DFT results

1. Zn3P2S8 (#118), at 600 K: r2SCAN wavenumber below which vibrational modes carry 50% of the heat current 39 1/cm, wavenumber below which vibrational modes carry 90% of the heat current 69 1/cm
2. tantalum telluride Ta2Te3 (#11): r2SCAN+rVV10 bulk modulus B_0 39 GPa
3. barium iridium oxide Ba4Ir3O10 (#14): HSE06 maximum absolute local magnetic moment on Ir (atomic-sphere integration) 0.28 Bohr magnetons
4. Co2CrGa Heusler alloy: r2SCAN mean atoms-in-molecules (AIM) basin volume for Co 12.1 Å3, mean atoms-in-molecules (AIM) basin volume for Cr 9.9 Å3, mean atoms-in-molecules (AIM) basin volume for Ga 11.6 Å3
5. strontium nickel iron oxide Sr4NiFe3O12 (#229): r2SCAN+U absorptive part of the interband relative permittivity at 3 eV 8.2, absorptive part of the interband relative permittivity at 5 eV 0.98
6. ordered Sc0.4In0.2Al0.4N (#166): r2SCAN wavenumber of the lowest-lying optical phonon at the Brillouin zone centre (negative if imaginary) 102.8 1/cm, orientation-averaged phonon thermal conductivity at 300 K 10.42 W m-1 K-1, lattice contribution to the thermal conductivity normal to the c axis at 300 K 12.47 W m-1 K-1, c-axis lattice thermal conductivity at 300 K 6.326 W m-1 K-1, average κ_L at 300 K (isotopically pure) 10.43 W m-1 K-1
7. Ba3Rh2Bi4 (C2/m): r2SCAN+rVV10 average volume per atom 31.3 Å³ per atom
8. lead zinc fluoride PbZnF6 (#148), hole-type charge carriers: HSE06+SOC S (600 K, doping 1e+18 cm⁻³) 813 uV/K, S (600 K, doping 1e+19 cm⁻³) 614 uV/K, S (600 K, doping 1e+20 cm⁻³) 416 uV/K, S (600 K, doping 1e+21 cm⁻³) 217 uV/K
9. SnGe2O6 (#162): PBEsol calculated direct gap E_g,dir 1.484 eV
10. orthorhombic dysprosium manganite: r2SCAN+U shifted to the HSE06 gap refractive index for 589 nm light polarised parallel to the a-axis 2.39, n (E ∥ b, λ = 589 nm) 2.27, index of refraction along c at a wavelength of 589 nm 2.49
11. lithium magnesium arsenide LiMgAs (#216): r2SCAN (remark: signs depend on the cell's orientation) piezoelectric polarisation per unit strain, e14 -0.09 C m⁻²
12. zirconium nickel germanide ZrNiGe (#62): r2SCAN bulk modulus B_0 163 GPa
13. Ag3MoCl7 (Cm): r2SCAN+U+rVV10 shifted to the HSE06 gap refractive index at 589 nm normal to the bc plane 1.22, n (E ∥ b, λ = 589 nm) 1.74, index of refraction along c at a wavelength of 589 nm 1.97
14. YBO2Te (#36): HSE06 high-frequency dielectric constant 4.43, refractive index 2.10, birefringence 0.490, sub-bandgap reflectance 0.127, electronic contribution to the polarizability 13.5 Å³ per formula unit
15. molybdenum diphosphide (#12), -3% biaxial strain in the (001) plane: PET-OMat-S (machine-learned potential) strain energy 26.17 meV per atom, mean in-plane normal stress in the tension-positive convention -10.01 GPa
16. TiVNO7 (#33): r2SCAN+rVV10 enthalpy of formation -1.91 eV/atom
17. lanthanum zinc fluoride LaZnF5 (#15): HSE06 a-axis lattice constant 9.339 Å, lattice parameter b 6.806 Å, cell length c 7.986 Å
18. RbPaAs2O6 (#148): r2SCAN calculated direct gap E_g^dir 2.97 eV, calculated energy gap including spin-orbit interaction 2.84 eV
19. Hf2Fe7 intermetallic (#12): PBEsol (remark: doubtful) density of states N(E) averaged over approximately E_F ± 0.2 eV 0.912 states/eV per atom
20. V4AlC2As (#187): r2SCAN calculated energy band gap 0.00 eV
21. Co2MnSn(111)/cubic ZnS(111)A: r2SCAN+rVV10 (remark: this method failed a lab check: work of separation) ideal work of separation 2.35 J/m2
22. Y3LuB4 (Cm), +1.6% biaxial strain in the (001) plane: r2SCAN largest Y–ligand distance in the first coordination shell 2.747 Å, (001) out-of-plane strain -0.987 %
23. molybdenum platinum germanide Mo12PtGe3 (#47): r2SCAN plasma energy ħω_p 3.73 eV, Fermi velocity v_F (rms) 4.25 ×10⁵ m/s, ρλ 15.9 ×10⁻¹⁶ Ω m², plasma frequency along the direction where it is lowest 2.81 eV, max. plasma freq. 4.30 eV, product of resistivity and electron mean free path along the most favourable axis 12.2 ×10⁻¹⁶ Ω m²
24. Mo2NCl7 (#2): r2SCAN+U+rVV10 total magnetic moment per atom 0.20 μB/atom
25. Mg2Ga intermetallic (#62): r2SCAN absorptive part of the interband relative permittivity at 0.5 eV 53, absorptive part of the interband relative permittivity at 0.75 eV 32, absorptive part of the interband relative permittivity at 1 eV 34, absorptive part of the interband relative permittivity at 1.25 eV 40, absorptive part of the interband relative permittivity at 1.5 eV 54, absorptive part of the interband relative permittivity at 2 eV 41
26. half-Heusler HfPdSn: r2SCAN position of the strongest infrared absorption band 189 1/cm, integrated IR intensity (strongest peak) 388 km/mol, total intensity of the IR-active modes 489 km/mol, max. polar LO freq. 206 1/cm
27. PbPu(AsO4)2 (#12): HSE06 calculated energy band gap 3.07 eV
28. MgCdTe2 (P3m1): r2SCAN+rVV10 avg. Bader charge (Mg) 1.60 e, avg. Bader charge (Cd) 0.62 e, avg. Bader charge (Te) -1.11 e
29. HfCu7Al5 intermetallic (#44): r2SCAN lightness (L*) 81, a* value 1, yellowness (b*) 2, chroma C* 2
30. glassy 74.3Al2O3·9.5B2O3·6.7Li2O·9.5SiO2: r2SCAN+rVV10 (remark: a learned potential made the glass) ρ 2.92 g/cm^3
31. Cs3Pb2MgF9 (P-3m1): r2SCAN shifted to the HSE06 gap+SOC lowest photon energy with direct absorption coefficient α_dir ≥ 1 μm⁻¹ 4.76 eV, calculated energy difference ΔE (absorption onset minus band gap) 0.28 eV, lowest photon energy with direct absorption coefficient α_dir ≥ 10 μm⁻¹ 4.82 eV, α_direct at λ = 589 nm 0.00 per μm, photovoltaic efficiency limit of a 0.5 μm film from direct optical transitions 0.0 %
32. BaSrScFeO6 (#216): BLYP (remark: not the ground state) total magnetic moment per atom 0.30 μB/atom